Computed values

When cubic MnHgO3 (Pm-3m) is calculated with DFT-r2SCAN (remark: another spin order may be lower), the magnetic moment per formula unit is 3.05 μB. We ran DFT-r2SCAN on Ra2InPaO6 (P4/mmm) and found that its magnetic moment per formula unit is 0.00 μB. When hexagonal Mn3Ge is calculated with DFT-r2SCAN, the magnetic moment per formula unit is 10.46 μB. We ran DFT-PBE on cubic Al5Ni8Nb3 (Pm-3m) and found that its magnetic moment per formula unit is 0.00 μB.